Computed values

Crystal; Space group; Theory; Result
K₂Pd₃Te₄; Fmmm; r²SCAN+rVV10; "electron effective mass along the a axis 0.31 m0; me*[001] 0.39 m0; effective mass of electrons along the crystallographic b axis 0.80 m0"
samsonite (Ag₄MnSb₂S₆); -; r²SCAN; "me*[001] 0.28 m0; effective mass of electrons along the crystallographic b axis 1.1 m0; electron effective mass perpendicular to the bc plane 2.0 m0"
BaSc₂Se₄; Pnma; r²SCAN+rVV10; "effective mass of electrons along the crystallographic b axis 0.31 m0; me*[001] 0.84 m0; electron effective mass along the a axis 1.4 m0"
C₈H₇ClFNO; Cc; r²SCAN+rVV10; "electron effective mass at 7° from the c axis 2.5 m0; effective mass of electrons along the crystallographic b axis 5.5 m0; electron effective mass at 7° from the normal to the bc plane 17 m0"
LiGeSe₂; P1̄; r²SCAN; "electron mass 13° off the [011̄] direction 0.24 m0; electron mass 4° off the a-axis 0.39 m0; electron mass 4° off the [11̄1̄] direction 1.3 m0"
Li₂FeO₃; C2; r²SCAN+U; "effective mass of electrons along the crystallographic b axis 7.4 m0; electron mass 4° off the [101] direction 8.6 m0; electron mass 4° off the [101̄] direction 14 m0"
ZrSnO₄; C2/c; r²SCAN; "electron effective mass at 2° from the c axis 0.47 m0; electron effective mass at 2° from the normal to the bc plane 0.73 m0; effective mass of electrons along the crystallographic b axis 2.3 m0"
Mg₃Nb₂O₈; C2/m; r²SCAN; "electron effective mass at 15° from the c axis 2.5 m0; effective mass of electrons along the crystallographic b axis 6.2 m0; electron effective mass at 15° from the normal to the bc plane 7.7 m0"
C10H5F5Fe; P21/m; r²SCAN+rVV10; "electron effective mass along the a axis 0.87 m0; effective mass of electrons along the crystallographic b axis 29 m0"
LiCa₂C₃H; P4/mbm; r²SCAN; "in-plane electron effective mass m*ab 1.3 m0; me*[001] 0.86 m0"
Na₃Sc₂InS₆; C2/m; r²SCAN; "effective mass of electrons along the crystallographic b axis 0.55 m0; electron mass 2° off the a-axis 0.56 m0; electron effective mass at 2° from c* 7.3 m0"
BaCdP; C2/m; r²SCAN+rVV10; "effective mass of electrons along the crystallographic b axis 0.23 m0; electron mass 2° off the [101̄] direction 0.32 m0; electron mass 26° off the [101] direction 1.3 m0"
Nb₉O₂₁(PO₄); C2; r²SCAN; "effective mass of electrons along the crystallographic b axis 0.90 m0; electron effective mass at 17° from the normal to the bc plane 2.4 m0; electron effective mass at 17° from the c axis 2.5 m0"
Cs₂PbS₂; P2₁/c; r²SCAN+rVV10; "electron mass 6° off the [101̄] direction 0.70 m0; effective mass of electrons along the crystallographic b axis 1.3 m0; electron mass 13° off the [101] direction 1.6 m0"
C₄H₆PtS₆; P2₁/c; r²SCAN+rVV10; "electron mass 11° off the a-axis 0.85 m0; electron effective mass at 11° from c* 3.0 m0; effective mass of electrons along the crystallographic b axis 3.5 m0"
MnSbSe₂Cl; C2/m; r²SCAN+rVV10; "effective mass of electrons along the crystallographic b axis 0.18 m0; electron effective mass at 21° from the c axis 0.77 m0; electron mass 14° off the [101] direction 1.0 m0"
KNa₂BO₃; Pmmn; r²SCAN; "effective mass of electrons along the crystallographic b axis 0.45 m0; me*[001] 0.54 m0; electron effective mass along the a axis 0.59 m0"
NaGeOsO₅; C2/c; r²SCAN; "electron effective mass at 2° from the c axis 0.70 m0; effective mass of electrons along the crystallographic b axis 5.2 m0; electron effective mass at 2° from the normal to the bc plane 9.7 m0"
Ba2NF; P-3m1; r²SCAN; "in-plane electron effective mass m*ab 0.70 m0; me*[001] 0.66 m0"
RbRhH₄; P1̄; r²SCAN; "electron mass 14° off the a-axis 0.55 m0; electron mass 13° off the [011] direction 1.5 m0; electron mass 11° off the [11̄1] direction 2.2 m0"
NaSn; I4₁/acd; r²SCAN; "in-plane electron effective mass m*ab 0.43 m0; me*[001] 0.98 m0"
Na₃YU₂Se₆; C2/m; r²SCAN+rVV10; "effective mass of electrons along the crystallographic b axis 0.40 m0; electron effective mass at 8° from the normal to the bc plane 0.46 m0; electron effective mass at 8° from the c axis 0.68 m0"
Tl₃LaEr₂Te₆; C2/m; r²SCAN+rVV10; "electron effective mass along the a axis 0.41 m0; effective mass of electrons along the crystallographic b axis 0.69 m0; effective electron mass along c* 2.4 m0"
Ba₂YO₃Br; P4/nmm; r²SCAN; "in-plane electron effective mass m*ab 0.54 m0; me*[001] 5.1 m0"